crystal	space group	case	theory	result
ThMnSnN (thorium manganese tin nitride)	P21/m	-	r2SCAN+rVV10	largest atomic moment 3.96 μB; magnetisation 0.00 T; size of the spin polarisation at Fermi level 0.0 %; lead of parallel spins over the best other order -32 meV per magnetic atom
ZrTi3N4 (zirconium titanium nitride)	Pm-3m	-	DFT (LDA)	density of states within about 0.4 eV of the Fermi level 0.412 states/eV per atom; energy of mixing from TiN and ZrN in the Fm-3m structure 77.65 meV/atom
GeSi2N4	Imma	-0.8% biaxial strain in the (001) plane	HSE06@PBE	calculated band gap 3.19 eV
TlAlO2 (thallium aluminum oxide)	I-42d	-	r2SCAN+rVV10	magnetic moment 0.00 μB per atom